Q: What does r2SCAN+U give for clinopyroxene NaFeGe2O6?
A: The u_rms(Na) along a at 298 K is 0.140 Å, the √⟨u_b²⟩ of Na at 298 K is 0.103 Å, the rms thermal displacement of Na atoms parallel to c at 298 K is 0.126 Å, the u_rms(Fe) along a at 298 K is 0.071 Å, the √⟨u_b²⟩ of Fe at 298 K is 0.072 Å and the rms thermal displacement of Fe atoms parallel to c at 298 K is 0.072 Å.

Task: estimate the r2SCAN result for Ga2Hf5N3 (space group R-3m).
Answer: rms thermal displacement of Ga atoms parallel to c at 298 K 0.058 Å, rms thermal displacement of Ga atoms normal to the c axis at 298 K 0.105 Å, rms thermal displacement of Hf atoms parallel to c at 298 K 0.057 Å, rms thermal displacement of Hf atoms normal to the c axis at 298 K 0.053 Å, rms thermal displacement of N atoms parallel to c at 298 K 0.065 Å and rms thermal displacement of N atoms normal to the c axis at 298 K 0.061 Å

Task: estimate the r2SCAN result for aluminium tantalate (AlTaO4) (space group C2/m).
Answer: u_rms(O) along a at 298 K 0.073 Å, √⟨u_b²⟩ of O at 298 K 0.078 Å and rms thermal displacement of O atoms parallel to c at 298 K 0.069 Å

Q: What does r2SCAN give for Bi2CrO6 (space group Aea2)?
A: The u_rms(O) along a at 298 K is 0.137 Å, the √⟨u_b²⟩ of O at 298 K is 0.121 Å and the rms thermal displacement of O atoms parallel to c at 298 K is 0.129 Å.

Task: estimate the r2SCAN result for La2BiCuS5 (space group Pnma).
Answer: u_rms(La) along a at 298 K 0.102 Å, √⟨u_b²⟩ of La at 298 K 0.075 Å, rms thermal displacement of La atoms parallel to c at 298 K 0.093 Å, u_rms(Bi) along a at 298 K 0.098 Å, √⟨u_b²⟩ of Bi at 298 K 0.092 Å and rms thermal displacement of Bi atoms parallel to c at 298 K 0.103 Å

Q: What does r2SCAN give for LiLaO2 (space group P21/c)?
A: The u_rms(O) along a at 298 K is 0.086 Å, the √⟨u_b²⟩ of O at 298 K is 0.085 Å and the rms thermal displacement of O atoms parallel to c at 298 K is 0.090 Å.

Task: estimate the r2SCAN result for ScAuGe (space group P63mc).
Answer: rms thermal displacement of Sc atoms parallel to c at 298 K 0.086 Å, rms thermal displacement of Sc atoms normal to the c axis at 298 K 0.087 Å, rms thermal displacement of Au atoms parallel to c at 298 K 0.099 Å, rms thermal displacement of Au atoms normal to the c axis at 298 K 0.087 Å, rms thermal displacement of Ge atoms parallel to c at 298 K 0.082 Å and rms thermal displacement of Ge atoms normal to the c axis at 298 K 0.080 Å

Task: estimate the r2SCAN result for lithium peroxide (Li2O2) (space group P-62m).
Answer: rms thermal displacement of Li atoms parallel to c at 298 K 0.111 Å, rms thermal displacement of Li atoms normal to the c axis at 298 K 0.105 Å, rms thermal displacement of O atoms parallel to c at 298 K 0.092 Å and rms thermal displacement of O atoms normal to the c axis at 298 K 0.090 Å